DFT results

| Compound | Space group | Method | Result |
|---|---|---|---|
| Na5NbO5 | C2/c | DFT (r2SCAN) | field gradient Vzz (Nb) 9.96 ×10²¹ V/m²; field gradient's asymmetry (Nb) 0.50; quadrupole coupling size (Nb) 77.1 MHz; highest NQR line (Nb) 12.6 MHz |
| DyNiC2 | Amm2 | DFT (r2SCAN) | field gradient Vzz (Ni) -0.90 ×10²¹ V/m²; field gradient's asymmetry (Ni) 0.74; quadrupole coupling size (Ni) 3.54 MHz; highest NQR line (Ni) 1.92 MHz; field gradient Vzz (C) -2.82 ×10²¹ V/m²; field gradient's asymmetry (C) 0.27 |
| Br2 Ca2 Se1 | P-3m1, no. 164 | r²SCAN+rVV10 | field gradient Vzz (Br) -1.81 ×10²¹ V/m²; field gradient's asymmetry (Br) 0.00; quadrupole coupling size (Br) 13.5 MHz; highest NQR line (Br) 6.76 MHz |
| Ba2 Hf1 Sc1 Se6 | Fm-3m, no. 225 | r²SCAN+rVV10 | field gradient Vzz (Ba) 0.00 ×10²¹ V/m²; field gradient Vzz (Sc) 0.00 ×10²¹ V/m²; field gradient Vzz (Hf) 0.00 ×10²¹ V/m²; field gradient Vzz (Se) -5.57 ×10²¹ V/m²; field gradient's asymmetry (Se) 0.00 |
| In1 Sn2 Y1 | P4/mmm, no. 123 | DFT (r2SCAN) | field gradient Vzz (Y) -0.40 ×10²¹ V/m²; field gradient's asymmetry (Y) 0.00; field gradient Vzz (In) 8.50 ×10²¹ V/m²; field gradient's asymmetry (In) 0.00; quadrupole coupling size (In) 159 MHz; highest NQR line (In) 26.5 MHz |
| Cl1 F6 Ge1 Tl1 | P1, no. 1 | DFT (r2SCAN) | field gradient Vzz (Cl) 24.5 ×10²¹ V/m²; field gradient's asymmetry (Cl) 0.73; quadrupole coupling size (Cl) 48.4 MHz; highest NQR line (Cl) 26.3 MHz |
| Ca1 Mn2 O10 P2 | Fddd, no. 70 | r²SCAN+U | field gradient Vzz (Ca) 4.45 ×10²¹ V/m²; field gradient's asymmetry (Ca) 0.66; quadrupole coupling size (Ca) 4.39 MHz; highest NQR line (Ca) 0.897 MHz; field gradient Vzz (Mn) -19.8 ×10²¹ V/m²; field gradient's asymmetry (Mn) 0.11 |
| Ge3 Ta4 V1 | I4/mcm, no. 140 | DFT (r2SCAN) | field gradient Vzz (Ta) 6.54 ×10²¹ V/m²; field gradient's asymmetry (Ta) 0.57; quadrupole coupling size (Ta) 501 MHz; highest NQR line (Ta) 104 MHz; field gradient Vzz (V) -5.05 ×10²¹ V/m²; field gradient's asymmetry (V) 0.00 |